First-principles data

CoPdNi2 (No. 160) by PBEsol+DMFT => electronic heat capacity coefficient γ 74.00 mJ/(mol K²)
Sc2WO6 (No. 136) by DFT (r2SCAN) => isochoric heat capacity (50 K) 18.9 J/(mol K), isochoric heat capacity (100 K) 61.2 J/(mol K), isochoric heat capacity (200 K) 130.5 J/(mol K), isochoric heat capacity (298 K) 168.3 J/(mol K), isochoric heat capacity (600 K) 207.0 J/(mol K), isochoric heat capacity (1000 K) 217.8 J/(mol K)
Ho2Cu4As5 (No. 139) by r²SCAN+rVV10, harmonic => ratio of the lowest phonon gap's upper edge to its lower (1 if there is no gap) by r2SCAN 1, zero-point energy by r2SCAN 26.0 meV per atom, vibrational entropy at 298 K by r2SCAN 410 J/(mol K)
Cd3Be2O5 (No. 29) by PET-MAD, harmonic, at constant volume, on a structure that the potential relaxed and DFT didn't => harmonic heat capacity at 298 K by a learned potential 185 J/(mol K)